Calculated properties

r2SCAN meta-GGA predicts that MgInGa4 (space group Immm) has a cell volume V of 243.2 Å³ and a number of atoms in the cell of 12.

r2SCAN meta-GGA gives orthorhombic Zr$_{3}$Si$_{2}$S (space group Pmmn) a cell volume V (Z = 2) of 212.8 Å³ and a volume per atom of 17.73 Å³.

rVV10 gives trigonal AlBAs$_{2}$ (space group P-3m1) a cell volume V of 133.1 Å³ and a number of atoms in the cell of 8.

TM gives monoclinic ordered Mg$_{0.5}$Cd$_{0.5}$Te (space group Pm) a cell volume V of 268.2 Å³ and a number of atoms in the cell of 8.

DFT (PBEsol) gives orthorhombic W$_{2}$Ti (space group Fmmm) a cell volume V (Z = 4) of 188.1 Å³.

SevenNet-l3i5 (machine-learned potential) predicts that orthorhombic Cr$_{2}$SiO$_{4}$ (space group Fddd) has a cell volume V (Z = 8) of 648.6 Å³ and a volume per atom of 11.58 Å³.

r2SCAN meta-GGA predicts that orthorhombic GaSbO$_{4}$ (space group Cmmm) has a cell volume V of 129.2 Å³ and a number of formula units Z of 2.

PET-OMat-S (machine-learned potential) gives orthorhombic Cu$_{2}$Nb (space group Immm) (remark: doubtful: it relaxed to a cell whose proportions differ from the given one's by over 8%) a cell volume V (Z = 2) of 84.14 Å³.

r2SCAN meta-GGA gives orthorhombic Zn$_{3}$Mg$_{2}$Se$_{4}$Te (space group Imm2) a cell volume V of 506.7 Å³ and a number of atoms in the cell of 20.

HSE06 hybrid DFT gives V6RhSi (space group Pm-3) a cell volume V of 103.1 Å³ and a number of formula units Z of 1.

r2SCAN meta-GGA predicts that orthorhombic Rh$_{3}$ScSi$_{2}$ (space group Imma) has a cell volume V (Z = 4) of 364.3 Å³ and a volume per atom of 15.18 Å³.

r²SCAN+rVV10 gives tetragonal Pt$_{3}$MoSi$_{2}$ (space group P4/mmm) a cell volume V (Z = 1) of 86.19 Å³.

r2SCAN meta-GGA predicts that hexagonal Mn$_{4}$GeC$_{2}$As (space group P-6m2) has a cell volume V (8 atoms) of 91.44 Å³ and a volume per atom of 11.43 Å³.

r2SCAN meta-GGA predicts that triclinic Rh$_{2}$FeSe$_{4}$ (space group P-1) has a cell volume V of 133.6 Å³, a number of formula units Z of 1 and a volume per atom of 19.08 Å³.

r²SCAN+D3(BJ)-ATM gives monoclinic Ti$_{2}$ScKO$_{6}$ (space group C2/c) a cell volume V (Z = 4) of 625.5 Å³ and a volume per atom of 15.64 Å³.

MACE-MPA-0 (machine-learned potential) predicts that tetragonal AuBa$_{2}$O$_{4}$ (space group I4/mmm) has a cell volume V (14 atoms) of 240.6 Å³.